DFT results

lithium phosphide (LiP5) (Pna21), electron transport / HSE06 + SOC / S (900 K, doping 1e+18 cm⁻³): -678 μV/K / S (900 K, doping 1e+19 cm⁻³): -481 μV/K / S (900 K, doping 1e+20 cm⁻³): -289 μV/K / S (900 K, doping 1e+21 cm⁻³): -133 μV/K
SrLaAgSe2S (Cmcm), p-type transport / HSE06 + SOC / S (900 K, doping 1e+18 cm⁻³): 702 μV/K / S (900 K, doping 1e+19 cm⁻³): 504 μV/K / S (900 K, doping 1e+20 cm⁻³): 310 μV/K / S (900 K, doping 1e+21 cm⁻³): 146 μV/K
Cu2CdO4 (I41/amd), electrons / r²SCAN + SOC (remark: The undoped crystal's own electrons and holes change the coefficient by 10 μV/K or more up to 10¹⁸ per cm³ at 600 K and up to 10¹⁹ at 900 K, and the second set's often at heavier doping and lower temperature too. Those values hang on the gap, and on giving electrons and holes the same relaxation time. r2SCAN usually makes a gap too narrow. HSE06 gives these bands a gap of 2.40 eV) / S (900 K, doping 1e+18 cm⁻³): -297 μV/K / S (900 K, doping 1e+19 cm⁻³): -403 μV/K / S (900 K, doping 1e+20 cm⁻³): -401 μV/K / S (900 K, doping 1e+21 cm⁻³): -214 μV/K
ordered ZnTe0.125Se0.875 (F-43m), p-type transport / HSE06 + SOC / S (900 K, doping 1e+18 cm⁻³): 642 μV/K / S (900 K, doping 1e+19 cm⁻³): 445 μV/K / S (900 K, doping 1e+20 cm⁻³): 253 μV/K / S (900 K, doping 1e+21 cm⁻³): 96 μV/K
TbOCl (P4/nmm), p-type transport / r²SCAN + SOC / S (900 K, doping 1e+18 cm⁻³): 855 μV/K / S (900 K, doping 1e+19 cm⁻³): 657 μV/K / S (900 K, doping 1e+20 cm⁻³): 460 μV/K / S (900 K, doping 1e+21 cm⁻³): 268 μV/K
Tl2ZrS3 (P21/m), holes / HSE06 + SOC / S (900 K, doping 1e+18 cm⁻³): 553 μV/K / S (900 K, doping 1e+19 cm⁻³): 357 μV/K / S (900 K, doping 1e+20 cm⁻³): 172 μV/K / S (900 K, doping 1e+21 cm⁻³): 64 μV/K
Ba2P7Cl (P21/m), electron transport / HSE06 + SOC / S (900 K, doping 1e+18 cm⁻³): -655 μV/K / S (900 K, doping 1e+19 cm⁻³): -458 μV/K / S (900 K, doping 1e+20 cm⁻³): -265 μV/K / S (900 K, doping 1e+21 cm⁻³): -103 μV/K
calcium tin oxide (CaSn2O3) (Pnma), electron transport / r²SCAN + SOC / S (900 K, doping 1e+18 cm⁻³): -568 μV/K / S (900 K, doping 1e+19 cm⁻³): -370 μV/K / S (900 K, doping 1e+20 cm⁻³): -182 μV/K / S (900 K, doping 1e+21 cm⁻³): -59 μV/K
MgMoO4·H2O (P-1), p-type transport / r²SCAN + SOC (remark: The holes are so heavy that they may hop rather than move in bands, which the calculation assumes) / S (900 K, doping 1e+18 cm⁻³): 876 μV/K / S (900 K, doping 1e+19 cm⁻³): 678 μV/K / S (900 K, doping 1e+20 cm⁻³): 480 μV/K / S (900 K, doping 1e+21 cm⁻³): 281 μV/K
ZrPN3 (C2/c), p-type transport / HSE06 + SOC / S (900 K, doping 1e+18 cm⁻³): 714 μV/K / S (900 K, doping 1e+19 cm⁻³): 516 μV/K / S (900 K, doping 1e+20 cm⁻³): 320 μV/K / S (900 K, doping 1e+21 cm⁻³): 144 μV/K
Ca2In2S5 (P-3m1), holes / r²SCAN + SOC (remark: The undoped crystal's own electrons and holes change the coefficient by 10 μV/K or more up to 10¹⁸ per cm³ at 900 K, and the second set's often at heavier doping and lower temperature too. Those values hang on the gap, and on giving electrons and holes the same relaxation time. r2SCAN usually makes a gap too narrow. HSE06 gives these bands a gap of 1.64 eV) / S (900 K, doping 1e+18 cm⁻³): 651 μV/K / S (900 K, doping 1e+19 cm⁻³): 479 μV/K / S (900 K, doping 1e+20 cm⁻³): 283 μV/K / S (900 K, doping 1e+21 cm⁻³): 100 μV/K
4H-SnS2, electron transport / HSE06 + SOC / S (900 K, doping 1e+18 cm⁻³): -641 μV/K / S (900 K, doping 1e+19 cm⁻³): -443 μV/K / S (900 K, doping 1e+20 cm⁻³): -252 μV/K / S (900 K, doping 1e+21 cm⁻³): -104 μV/K